Computed values

PET-MAD, harmonic (on a structure that the potential relaxed and DFT didn't) run on Ba2Sc2O5 in P4/mmm finished: ratio of the lowest phonon gap's upper edge to its lower (1 if there is no gap) by a learned potential = 1.09, zero-point energy by a learned potential = 51.6 meV per atom, vibrational entropy at 298 K by a learned potential = 226.8 J/(mol K), harmonic heat capacity at 298 K by a learned potential = 188.1 J/(mol K)
r2SCAN, harmonic, at constant volume run on LaAu2Si2 in I4/mmm, element: Au finished: harmonic heat capacity at 298 K by r2SCAN = 117.0 J/(mol K)